DFT results

According to MS0, AgIn3As2Se2 (P-4m2) has a conventional cell volume (Z = 1) of 227.1 Å³ and a volume per atom of 28.38 Å³.
According to DFT-LDA, the sodium yttrium bismuth selenide Na2YBiSe4 (P2/m, no. 10) has a unit cell volume (8 atoms) of 198.7 Å³.
At the PET-OMat-S (machine-learned potential) level, the Hf-Co-Cu compound Hf3Co2Cu3 (P-62m, no. 189) shows a unit-cell volume of 123.5 Å³ and a number of atoms in the cell of 8.
At the PET-MAD-S 1.6+D3(BJ) (machine-learned potential) level, Sb2Te3 (antimony tritelluride) (R-3m, no. 166) shows a cell volume (hexagonal axes) of 493.3 Å³ and a number of formula units Z of 3.
According to r2SCAN+D3(BJ)-ATM+SOC, the calcium rhodium nitride CaRhN (P4/mmm, no. 123) has a unit cell volume (Z = 1) of 47.68 Å³.
At the TM level, K2LiIrBr6 (P-3m1) shows a unit cell volume of 281.9 Å³, a number of atoms in the cell of 10 and a volume per atom of 28.19 Å³.
At the DFT (PBEsol) level, AgSnF6 (P-1) shows a conventional cell volume of 121.4 Å³, a number of atoms in the cell of 8 and a volume per atom of 15.17 Å³.
At the PET-OMat-S (machine-learned potential) level, Sr6AlGaN6 (P-6) shows a unit-cell volume of 274.2 Å³, a number of formula units Z of 1 and a volume per atom of 19.58 Å³.
According to DFT-LDA, Ge2Bi2Te5 (R3m) has a conventional cell volume (hexagonal axes) of 817.0 Å³, a number of atoms in the cell of 27 and a volume per atom of 30.26 Å³.
At the mBEEF level, the indium gallium aluminum nitride In2GaAl2N5 (I-4m2, no. 119) shows a unit cell volume (20 atoms) of 249.4 Å³.
According to DFT (r2SCAN), CaLaCuGaO5 (Cm) has a cell volume (Z = 4) of 468.7 Å³.
According to r2SCAN+U, RaFeF6 (C2/m) has a volume of the conventional unit cell of 237.1 Å³ and a number of atoms in the cell of 16.